DFT results

Calculations on Tl$_2$InI$_3$ [#71] with r2SCAN+rVV10 yield an EFG tensor eigenvalue V$_{zz}$ for Tl of -0.136 ×10²¹ V/m², an EFG asymmetry (Tl) of 0.65, an EFG tensor eigenvalue V$_{zz}$ for In of 0.138 ×10²¹ V/m², an EFG asymmetry (In) of 0.75, a magnitude of the In quadrupole coupling constant of 2.57 MHz and a maximum indium nuclear quadrupole resonance (NQR) frequency of 0.408 MHz.
Calculations on CuPdSe [C2/m] with r2SCAN yield an EFG tensor eigenvalue V$_{zz}$ for Cu of -0.66 ×10²¹ V/m², an EFG asymmetry (Cu) of 0.12, a magnitude of the Cu quadrupole coupling constant of 3.52 MHz, a maximum copper nuclear quadrupole resonance (NQR) frequency of 1.77 MHz, an EFG tensor eigenvalue V$_{zz}$ for Se of 2.96 ×10²¹ V/m² and an EFG asymmetry (Se) of 1.
Calculations on Sr$_2$FeO$_3$Cl [#129] with r2SCAN+U yield an EFG tensor eigenvalue V$_{zz}$ for Fe of 3.43 ×10²¹ V/m², an EFG asymmetry (Fe) of 0.00, an EFG tensor eigenvalue V$_{zz}$ for Cl of 0.23 ×10²¹ V/m², an EFG asymmetry (Cl) of 0.00, a magnitude of the Cl quadrupole coupling constant of 0.463 MHz and a maximum chlorine nuclear quadrupole resonance (NQR) frequency of 0.231 MHz.
With r2SCAN+rVV10, we obtain for AgReCl$_4$ [#2] an EFG tensor eigenvalue V$_{zz}$ for Ag of 5.29 ×10²¹ V/m², an EFG asymmetry (Ag) of 0.42, an EFG tensor eigenvalue V$_{zz}$ for Re of 52.1 ×10²¹ V/m², an EFG asymmetry (Re) of 0.17, a magnitude of the Re quadrupole coupling constant of 2442 MHz and a maximum rhenium nuclear quadrupole resonance (NQR) frequency of 728 MHz.
Calculations on Y$_5$RhIr$_4$ [#123] with r2SCAN yield an EFG tensor eigenvalue V$_{zz}$ for Rh of -1.72 ×10²¹ V/m² and an EFG asymmetry (Rh) of 0.00.
With r2SCAN+rVV10, we obtain for CaPaBr$_6$ [#12] an EFG tensor eigenvalue V$_{zz}$ for Ca of -1.04 ×10²¹ V/m², an EFG asymmetry (Ca) of 0.83, a magnitude of the Ca quadrupole coupling constant of 1.02 MHz and a maximum calcium nuclear quadrupole resonance (NQR) frequency of 0.203 MHz.
With r2SCAN, we obtain for SrCa$_2$Au$_6$ [#71] an EFG tensor eigenvalue V$_{zz}$ for Sr of -2.66 ×10²¹ V/m², an EFG asymmetry (Sr) of 0.39, a magnitude of the Sr quadrupole coupling constant of 19.6 MHz, a maximum strontium nuclear quadrupole resonance (NQR) frequency of 3.23 MHz, an EFG tensor eigenvalue V$_{zz}$ for Ca of 0.74 ×10²¹ V/m² and an EFG asymmetry (Ca) of 0.59.
Calculations on KFeP [#129] with r2SCAN+rVV10 yield an EFG tensor eigenvalue V$_{zz}$ for K of -1.05 ×10²¹ V/m², an EFG asymmetry (K) of 0.10, a magnitude of the K quadrupole coupling constant of 1.53 MHz, a maximum potassium nuclear quadrupole resonance (NQR) frequency of 0.765 MHz, an EFG tensor eigenvalue V$_{zz}$ for Fe of 3.16 ×10²¹ V/m² and an EFG asymmetry (Fe) of 0.08.
Calculations on LiMn$_2$Fe$_2$(PO$_4$)$_4$ [#6] with r2SCAN+U yield an EFG tensor eigenvalue V$_{zz}$ for Li of 0.166 ×10²¹ V/m², an EFG asymmetry (Li) of 0.32, a magnitude of the Li quadrupole coupling constant of 0.161 MHz and a maximum lithium nuclear quadrupole resonance (NQR) frequency of 0.082 MHz.
With r2SCAN, we obtain for Hf$_2$Fe$_3$Ru [#194] an EFG tensor eigenvalue V$_{zz}$ for Hf of 1.27 ×10²¹ V/m², an EFG asymmetry (Hf) of 0.00, a magnitude of the Hf quadrupole coupling constant of 104 MHz, a maximum hafnium nuclear quadrupole resonance (NQR) frequency of 22.2 MHz, an EFG tensor eigenvalue V$_{zz}$ for Fe of -3.53 ×10²¹ V/m² and an EFG asymmetry (Fe) of 0.59.
Calculations on K$_2$TlRhBr$_6$ [#148] with r2SCAN+rVV10 yield an EFG tensor eigenvalue V$_{zz}$ for K of 0.83 ×10²¹ V/m², an EFG asymmetry (K) of 0.00, a magnitude of the K quadrupole coupling constant of 1.21 MHz, a maximum potassium nuclear quadrupole resonance (NQR) frequency of 0.603 MHz, an EFG tensor eigenvalue V$_{zz}$ for Tl of 4.83 ×10²¹ V/m² and an EFG asymmetry (Tl) of 0.00.
Calculations on ScMg6Zn6 [Immm] with r2SCAN yield an EFG tensor eigenvalue V$_{zz}$ for Sc of 1.07 ×10²¹ V/m², an EFG asymmetry (Sc) of 0.14, a magnitude of the Sc quadrupole coupling constant of 5.70 MHz and a maximum scandium nuclear quadrupole resonance (NQR) frequency of 1.22 MHz.
With r2SCAN, we obtain for MgRu2Ge2 [P4/mbm] an EFG tensor eigenvalue V$_{zz}$ for Mg of 0.40 ×10²¹ V/m², an EFG asymmetry (Mg) of 0.00, a magnitude of the Mg quadrupole coupling constant of 1.91 MHz, a maximum magnesium nuclear quadrupole resonance (NQR) frequency of 0.573 MHz, an EFG tensor eigenvalue V$_{zz}$ for Ru of 1.79 ×10²¹ V/m² and an EFG asymmetry (Ru) of 0.76.
With r2SCAN+U, we obtain for Mn$_4$OF$_8$ [#9] an EFG tensor eigenvalue V$_{zz}$ for O of -8.66 ×10²¹ V/m², an EFG asymmetry (O) of 0.31, a magnitude of the O quadrupole coupling constant of 5.36 MHz and a maximum oxygen nuclear quadrupole resonance (NQR) frequency of 1.58 MHz.
Calculations on Cs$_2$Li$_2$NpS$_4$ [#12] with r2SCAN+rVV10 yield an EFG tensor eigenvalue V$_{zz}$ for Cs of -7.91 ×10²¹ V/m², an EFG asymmetry (Cs) of 0.05, a magnitude of the Cs quadrupole coupling constant of 0.656 MHz, a maximum cesium nuclear quadrupole resonance (NQR) frequency of 0.141 MHz, an EFG tensor eigenvalue V$_{zz}$ for Li of -0.056 ×10²¹ V/m² and an EFG asymmetry (Li) of 0.94.
Calculations on Rb2Pa(BO3)2 [R-3m] with r2SCAN yield an EFG tensor eigenvalue V$_{zz}$ for Rb of 3.96 ×10²¹ V/m², an EFG asymmetry (Rb) of 0.00, a magnitude of the Rb quadrupole coupling constant of 12.8 MHz, a maximum rubidium nuclear quadrupole resonance (NQR) frequency of 6.38 MHz, an EFG tensor eigenvalue V$_{zz}$ for B of 2.65 ×10²¹ V/m² and an EFG asymmetry (B) of 0.00.